Calculated properties

## BaCe2Se3 (space group P-3m1)
r2SCAN+rVV10 results
formation enthalpy: -2.20 eV/atom

## c-diindium trioxide, S(O)
r2SCAN with HSE06 band edges results
remark: further charges may be stable
charge-state transition level (+4/+2) under the CBM: 1.52 eV
charge-state transition level (+2/0) referenced to the VBM: 1.46 eV
charge-state transition level (+2/0) under the CBM: 1.13 eV

## BaLa2ZnO5 (space group I4/mcm), N(O), site 16l at 0.15 0.65 0.37
r2SCAN with HSE06 band edges results
remark: further charges may be stable
charge-state transition level (+3/+2) referenced to the VBM: 0.89 eV
charge-state transition level (+3/+2) under the CBM: 3.77 eV

## Ni3GaC (space group Pm-3m)
r²SCAN results
atomic volume: 10.5 Å^3/atom